DFT results

orthorhombic MgHf2N3 (space group Pnma, #62); DFT (r2SCAN); reflectance trough wavelength 490 nm; reflectivity at the dip wavelength 6 %
cubic ScMgPdGa (space group F-43m, #216); DFT (r2SCAN); reflectance trough wavelength 460 nm; reflectivity at the dip wavelength 27 %
orthorhombic CaMg7Ni5 (space group Imm2, #44); DFT (r2SCAN); reflectance trough wavelength 530 nm; reflectivity at the dip wavelength 51 %
cubic ScRhPdSb (space group F-43m, #216); DFT (r2SCAN); reflectance trough wavelength 570 nm; reflectivity at the dip wavelength 37 %
orthorhombic Ba2PtS3 (space group Immm, #71); r2SCAN+rVV10; reflectance trough wavelength 460 nm; reflectivity at the dip wavelength 18 %
trigonal Ta4Ga2CN (space group P-3m1, #164); DFT (r2SCAN); reflectance trough wavelength 470 nm; reflectivity at the dip wavelength 49 %
Sr2Sc2Bi2S (space group I4/mmm); r2SCAN+rVV10; reflectance trough wavelength 410 nm; reflectivity at the dip wavelength 36 %
cubic MnNiPtIn (space group F-43m, #216); DFT (r2SCAN); reflectance trough wavelength 610 nm; reflectivity at the dip wavelength 45 %
orthorhombic RhZn5 (space group Immm, #71); DFT (r2SCAN); reflectance trough wavelength 690 nm; reflectivity at the dip wavelength 46 %
tetragonal LaCuIn6 (space group P4/mmm, #123); DFT (r2SCAN); reflectance trough wavelength 670 nm; reflectivity at the dip wavelength 62 %
rhombohedral CaMg2Ag4Zn (space group R-3m, #166); DFT (r2SCAN); reflectance trough wavelength 510 nm; reflectivity at the dip wavelength 59 %
monoclinic ScTi2NbN4 (space group P2/m, #10); DFT (r2SCAN); reflectance trough wavelength 420 nm; reflectivity at the dip wavelength 12 %
MgHf3Zr4N8 (space group R-3m); DFT (r2SCAN); reflectance trough wavelength 420 nm; reflectivity at the dip wavelength 9 %
TaMoSb (space group P4/nmm); r2SCAN+rVV10; reflectance trough wavelength 450 nm; reflectivity at the dip wavelength 47 %
hexagonal ZrCu2Zn (space group P6_3/mmc, #194); DFT (r2SCAN); reflectance trough wavelength 720 nm; reflectivity at the dip wavelength 39 %
tetragonal ScPd2Al (space group P4/mmm, #123); DFT (r2SCAN); reflectance trough wavelength 390 nm; reflectivity at the dip wavelength 33 %
AuGaSn2 (space group R3m); DFT (r2SCAN); reflectance trough wavelength 520 nm; reflectivity at the dip wavelength 70 %
cubic Ca2Fe2O7 (space group Fd-3m, #227); r2SCAN+U; reflectance trough wavelength 700 nm; reflectivity at the dip wavelength 36 %
orthorhombic Ba2Zn3In (space group Fmmm, #69); DFT (r2SCAN); reflectance trough wavelength 500 nm; reflectivity at the dip wavelength 31 %
cubic CaMg2In (space group F-43m, #216); DFT (r2SCAN); reflectance trough wavelength 610 nm; reflectivity at the dip wavelength 66 %
hexagonal SrPd3Sn2 (space group P6/mmm, #191); DFT (r2SCAN); reflectance trough wavelength 540 nm; reflectivity at the dip wavelength 44 %
hexagonal CaHg3 (space group P6_3/mmc, #194); DFT (r2SCAN); reflectance trough wavelength 660 nm; reflectivity at the dip wavelength 60 %
hexagonal SrPdP (space group P6_3/mmc, #194); DFT (r2SCAN); reflectance trough wavelength 470 nm; reflectivity at the dip wavelength 41 %
Sr4Pd3Ge (space group Pmm2); DFT (r2SCAN); reflectance trough wavelength 440 nm; reflectivity at the dip wavelength 36 %